Simulation summary

Calculations on ordered Sn0.75Ge0.25 [#115] (T/K = 300) with r²SCAN yield a third- to second-order force ratio F_3/F_2 in percent at classical thermal displacements of 16, a % of heat-carrying phonon scattering from 4ph processes of 15 and a percentage of lattice thermal conductivity from wave-like tunnelling of 0.00.

With HLE16, we obtain for C4H4N6S2 [C2/c] (at 2 GPa) (remark: doubtful) an effective mass of electrons of 6.25 m_e.

Calculations on Ca3Ag2In [#65] with r²SCAN yield a bare conduction-electron plasma energy E_p of 4.30 eV, a lowest unscreened intraband plasma energy over electric-field directions of 3.60 eV, a lowest plasmon energy of 6.90 eV, a Q_LSP (−ε′/ε″) at 633 nm of 1.1, a total solar absorptance of an opaque surface of 31 % and a T_lum (film thickness 10 nm) of 53 %.

Calculations on the Fd-3m TiW(110) [bcc (110)]/P21/c Ba2TiO4(10-1) interface with r²SCAN+rVV10 yield a shortest distance across the interface of 2.01 Å and an interface dipole (ID) of 3.10 eV.

Calculations on conduction electrons in C4H12N12Na2O6 [#12] with HSE06+SOC (remark: The electrons are so heavy that they may hop rather than move in bands, which the calculation assumes) yield a peak thermoelectric power factor per relaxation time at 300 K of 0.69 ×10¹⁰ W/(m K² s), a peak thermoelectric power factor per relaxation time at 600 K of 0.36 ×10¹⁰ W/(m K² s) and a peak thermoelectric power factor per relaxation time at 900 K of 0.25 ×10¹⁰ W/(m K² s).

Calculations on Y3RuIn5 [#189] with r²SCAN yield an average Bader volume per Y atom of 17.7 Å³, an average Bader volume per Ru atom of 24.8 Å³ and an average Bader volume per In atom of 27.8 Å³.

With r²SCAN+rVV10, we obtain for the Al-terminated Ti2AlN(0001) (211 MAX structure)–Ag(001) interface an interface separation energy of 2.35 J m⁻², a min(W_sep, 2γ_metal) of 2.35 J m⁻², an equilibrium contact angle of 35 ° and an equilibrium interface separation d_eq of 2.09 Å.

Calculations on Sr2SnO4 [#138] with r²SCAN+rVV10 yield a ΔH_f of -2.7 eV/atom.

With r²SCAN+rVV10, we obtain for In2Ge2Te5 [#166] a crystallographic density D_x of 5.84 g/cc, a formation energy with respect to competing phases of 116 meV/atom, a cohesion energy of 3.04 eV/atom and a total DOS at the Fermi energy of 0.16 per eV per atom.

With GGA-PBEsol, we obtain for BaCu2Se2 [I4/mmm] (remark: without LO-TO splitting) a highest Γ-point phonon frequency of 184 cm-1.

Calculations on Fe2PtNi5 [Cmmm] with SevenNet-l3i5 (machine-learned potential) yield a ΔH_f of -0.1 eV/atom.

With HSE, we obtain for Cu6Fe2SnS8 [#115] (-1.5% equibiaxial strain in (001)) (remark: not the ground state) a computed E_gap of 0.0 eV.